DFT results

Cd6BeS3Te4 in R3m, external pressure of 8 GPa by r2SCAN → calculated E_gap 0.55 eV
Sr2ZnMoN4 in Pmmn by r2SCAN → electron DOS effective mass 1.4 m0, N_c at room temperature 4.4e+19 cm^-3, ΔE to next CB 0.96 eV, hole eff. mass 2.2 m0, effective hole mass for density of states calculations 3.6 m0, effective density of states in the valence band at room temperature 1.7e+20 cm^-3
9R perovskite BaSiO3, O-site C, Wyckoff site 9e at 0.5, 0, 0, growth conditions giving the lowest defect formation energy by r2SCAN with HSE06 band edges (remark: further charges may be stable) → energy of formation for net charge 0 with the electron chemical potential at the VBM 3.08 eV, energy of formation for net charge -1 with the electron chemical potential at the VBM 5.98 eV, energy of formation for net charge -2 with the electron chemical potential at the VBM 9.49 eV
K4EuSi3O9 in Ama2 by r2SCAN → NN Si–O separation 1.60 angstrom, NN Eu–O separation 2.38 angstrom, NN K–O separation 2.57 angstrom
Nb2Pd3S8 in Pbam by r2SCAN → mean atomic volume 20.8 A^3/atom
RbLiBaCl4 in P2_1/m by r2SCAN+rVV10 → mean atomic volume 27.3 A^3/atom
HfZrO4 in P-4m2, interstitial H, growth conditions most conducive to defect formation by r2SCAN with HSE06 band edges → midgap formation energy 1.28 eV
Rb2IrNb3O12 in R-3m by r2SCAN → cohesive energy with SOC 5.61 eV per atom
WO3 in P63cm by HSEsol → magnetization M 0.00 μ_B/atom
CsCl-type ScMg, (111) facet, outermost layer half a layer of Sc, subsurface Mg by r2SCAN → surface energy σ 1.31 J/m2
TaRh3Ga2 in P4/mmm by r2SCAN → free-carrier plasma frequency 5.17 eV, RMS Fermi velocity 6.92 ×10⁵ m/s, ρ_0λ product 13.2 ×10⁻¹⁶ Ω m², lowest plasma frequency ω_p 4.76 eV, largest principal plasma frequency 5.36 eV, resistivity–mean free path product along the best axis 11.7 ×10⁻¹⁶ Ω m²
La2NiN3 in Immm by r2SCAN → mean Bader atomic volume of lanthanum 18.5 Å3, mean Bader atomic volume of nickel 11.8 Å3, mean Bader atomic volume of nitrogen 13.2 Å3
BaZnMnTe3 in Cmcm by r2SCAN+rVV10 (remark: without LO-TO splitting) → highest phonon wavenumber at q = 0 (without LO–TO splitting) 190 1/cm
SrAgAs in P-62m by r2SCAN → Sr 4d partial density of states at the Fermi level per eV per Sr atom 0.002, Ag 4d partial density of states at the Fermi level per eV per Ag atom 0.002, As 4s partial density of states at the Fermi level per eV per As atom 0.001, As 4p partial density of states at the Fermi level per eV per As atom 0.008
MgSe2O5 in Pbcn, Mg-site Li, growth conditions most conducive to defect formation by r2SCAN with HSE06 band edges (remark: further charges may be stable) → midgap formation energy -0.15 eV
UBe13 in Fm-3c by r2SCAN → density of states at the Fermi level 0.22 per eV per atom